First-principles data

Formula; Space group; Functional; Result
FrKSnS3; C2/m, #12; r2SCAN+rVV10; "mean Bader basin volume (Fr) 43.4 Å³; mean Bader basin volume (K) 22.7 Å³; mean Bader basin volume (Sn) 18.8 Å³; mean Bader basin volume (S) 37.8 Å³"
SrHf4(PO4)6; R-3; r2SCAN; "mean Bader basin volume (Sr) 19.1 Å³; mean Bader basin volume (Hf) 9.9 Å³; mean Bader basin volume (P) 2.7 Å³; mean Bader basin volume (O) 16.8 Å³"
Ti2NiPt; Pmmn; r2SCAN; "mean Bader basin volume (Ti) 10.0 Å³; mean Bader basin volume (Ni) 16.9 Å³; mean Bader basin volume (Pt) 22.8 Å³"
Ba2In15Bi2; R-3m; r2SCAN; "mean Bader basin volume (Ba) 30.5 Å³; mean Bader basin volume (In) 28.5 Å³; mean Bader basin volume (Bi) 33.9 Å³"
Ca3ZnAl4O10; Pca2_1, #29; r2SCAN; "mean Bader basin volume (Ca) 12.4 Å³; mean Bader basin volume (Zn) 10.8 Å³; mean Bader basin volume (Al) 3.5 Å³; mean Bader basin volume (O) 16.7 Å³"
Ni5P2; P63cm; r2SCAN; "mean Bader basin volume (Ni) 9.8 Å³; mean Bader basin volume (P) 12.6 Å³"
Hf2NiPt5; Pbam; r2SCAN; "mean Bader basin volume (Hf) 11.4 Å³; mean Bader basin volume (Ni) 11.8 Å³; mean Bader basin volume (Pt) 18.0 Å³"
Rh5In2As; Pbam, #55; r2SCAN; "mean Bader basin volume (Rh) 16.2 Å³; mean Bader basin volume (In) 13.8 Å³; mean Bader basin volume (As) 13.9 Å³"
Ac2P3N7; C2/c; r2SCAN; "mean Bader basin volume (Ac) 21.7 Å³; mean Bader basin volume (P) 3.6 Å³; mean Bader basin volume (N) 14.6 Å³"
NaCuPO4; P2_12_12_1, #19; r2SCAN+U; "mean Bader basin volume (Na) 8.6 Å³; mean Bader basin volume (Cu) 11.1 Å³; mean Bader basin volume (P) 2.9 Å³; mean Bader basin volume (O) 15.2 Å³"
Ba2MgAsP; Cmc2_1, #36; r2SCAN+rVV10; "mean Bader basin volume (Ba) 29.8 Å³; mean Bader basin volume (Mg) 7.7 Å³; mean Bader basin volume (As) 42.9 Å³; mean Bader basin volume (P) 46.0 Å³"
ferroelectric colemanite (CaB3O4(OH)3·H2O); -; r2SCAN; "mean Bader basin volume (Ca) 12.0 Å³; mean Bader basin volume (H) 1.7 Å³; mean Bader basin volume (B) 1.3 Å³; mean Bader basin volume (O) 14.3 Å³"
YbZrAs2; R-3m, #166; r2SCAN; "mean Bader basin volume (Yb) 15.6 Å³; mean Bader basin volume (Zr) 14.5 Å³; mean Bader basin volume (As) 29.1 Å³"
YPt6Ge; P4/mmm, #123; r2SCAN; "mean Bader basin volume (Y) 12.0 Å³; mean Bader basin volume (Pt) 17.6 Å³; mean Bader basin volume (Ge) 12.1 Å³"
BaSbF; P2_1/m, #11; r2SCAN+rVV10; "mean Bader basin volume (Ba) 27.3 Å³; mean Bader basin volume (Sb) 40.7 Å³; mean Bader basin volume (F) 17.4 Å³"
AcCuSbH; P3m1, #156; r2SCAN; "mean Bader basin volume (Ac) 25.2 Å³; mean Bader basin volume (Cu) 15.8 Å³; mean Bader basin volume (Sb) 33.6 Å³; mean Bader basin volume (H) 7.7 Å³"
Ca3In; P6_3/mmc, #194; r2SCAN; "mean Bader basin volume (Ca) 20.0 Å³; mean Bader basin volume (In) 76.3 Å³"
HfGaAl; Imma; r2SCAN; "mean Bader basin volume (Hf) 17.2 Å³; mean Bader basin volume (Ga) 20.2 Å³; mean Bader basin volume (Al) 12.7 Å³"
RbRa2Fe2F9; P1; r2SCAN+U; "mean Bader basin volume (Rb) 23.0 Å³; mean Bader basin volume (Ra) 25.9 Å³; mean Bader basin volume (Fe) 9.6 Å³; mean Bader basin volume (F) 14.0 Å³"
CaMg9Pt2; I41/amd; r2SCAN; "mean Bader basin volume (Ca) 17.9 Å³; mean Bader basin volume (Mg) 12.8 Å³; mean Bader basin volume (Pt) 59.2 Å³"
Au2Zn3Al; Cmcm, #63; r2SCAN; "mean Bader basin volume (Au) 23.7 Å³; mean Bader basin volume (Zn) 16.9 Å³; mean Bader basin volume (Al) 8.8 Å³"
BrF; P212121; r2SCAN+rVV10; "mean Bader basin volume (Br) 28.1 Å³; mean Bader basin volume (F) 15.4 Å³"
Au2GaAl; R3m; r2SCAN; "mean Bader basin volume (Au) 25.4 Å³; mean Bader basin volume (Ga) 14.4 Å³; mean Bader basin volume (Al) 7.1 Å³"
FeV3O8; P-1, #2; r2SCAN+U; "mean Bader basin volume (Fe) 7.6 Å³; mean Bader basin volume (V) 7.0 Å³; mean Bader basin volume (O) 13.5 Å³"